WC gives SnAgSr2 [P21/m, No. 11] a heat of formation of -0.5 eV per atom. r²SCAN predicts that BiBaSbO6 [P-31c, No. 163] has a theoretical lowest direct bandgap of 2.45 eV and a theoretical band gap with SOC of 2.40 eV. r²SCAN+U gives Pr2NiO4 [Cmce] a C44 of 74.3 GPa, a C55 of 108 GPa and a C66 of 70.5 GPa. HSE predicts that NiBa2AsN [P4/mmm, No. 123] has a largest magnitude of the magnetisation integrated over one Ni-centred atomic sphere of 0.21 μB. HSE06+SOC predicts that holes in Mg2ZnTeO6 [R3] has a max. power factor/τ (T = 300 K) of 27 ×10¹⁰ W/(m K² s), a max. power factor/τ (T = 600 K) of 30 ×10¹⁰ W/(m K² s) and a max. power factor/τ (T = 900 K) of 28 ×10¹⁰ W/(m K² s). r²SCAN+rVV10 predicts that C7H9LiO9S [P-1, No. 2] has an average net Bader charge per Li atom of 0.91 e, an average net Bader charge per H atom of 0.53 e, an average net Bader charge per C atom of 0.38 e, an average net Bader charge per O atom of -1.30 e and an average net Bader charge per S atom of 3.38 e. r²SCAN+rVV10 gives Sn2SrP2 [R-3m, No. 166] an imaginary dielectric function ε2 (interband only) at 3 eV of 21 and an imaginary dielectric function ε2 (interband only) at 5 eV of 10. r²SCAN with HSE06 band edges predicts that Ni on the Ti site (NiTi) in titanium(IV) oxide(B) [C2/m, No. 12] (Wyckoff position 4i (0.1, 0, 0.21), at the chemical potential limit that most favours the defect) has a ΔEf(q = 0) with the Fermi energy at the VBM of 2.17 eV, a ΔEf(q = -1) with the Fermi energy at the VBM of 4.01 eV and a ΔEf(q = -2) with the Fermi energy at the VBM of 6.10 eV. r²SCAN predicts that interstitial O (O_{i}) in a-O0.6667Sn0.3333 (site-averaged, EF − E_VBM = 0, O2 molecules as the reservoir) (remark: the same calculation in HSE06 failed its lab check; a learned potential made the glass) has a formation energy for q = +1 of 0.39 eV, a formation energy for q = 0 of 0.97 eV, a formation energy for q = -1 of 2.24 eV and a formation energy for q = -2 of 2.99 eV. r²SCAN predicts that a (110) slab of Mn2NbHf [Fm-3m, No. 225] (6.5 Å slab) has a magnetic moment of 0.8 Bohr magnetons per atom. PET-MAD-S 1.6+D3(BJ) (machine-learned potential) gives Ca2In2S5 [P-3m1] a minimum optical phonon frequency ω_min at the Γ point (imaginary modes negative) of 29.10 1/cm. r²SCAN predicts that GaAgSc [P-6m2, No. 187] has a shear elastic modulus of 49.8 GPa, a Young's modulus of elasticity of 127 GPa, a Poisson's ratio σ of 0.27, a theoretical density of 6.71 g/cm³, a bulk modulus −V(∂P/∂V) of 90.0 GPa and a universal anisotropy index (5G_V/GR + KV/KR − 6) of 0.27. r²SCAN+rVV10 gives 1L-GeS in contact with Ti (10-10) (remark: the sheet didn't stay whole) an unrelaxed work of separation W_sep of 3.87 J/m², an interlayer distance of 1.37 Å, a WF of the contact of 3.94 eV and a ΔE_vac on adding the sheet of 0.400 eV. r²SCAN gives ZnAuPdMg [Pmmm, No. 47] a DOS(EF) (with SOC) of 0.33 per eV per atom. r²SCAN+D3(BJ) gives AuScSr2O6 [Fm-3m, No. 225] a minimum optical phonon frequency ω_min at the Γ point (imaginary modes negative) of -144.9 1/cm, an average high-frequency dielectric constant of 5.353, an isotropically averaged refractive index n(λ → ∞) of 2.314 and a birefringence n∥ − n⊥ relative to the optic axis of 0.000. r²SCAN gives MnMoTa2 [Fm-3m, No. 225] a saturation magnetisation μ_0M_s of 0.12 T and a spin polarisation P(EF) of -54 %.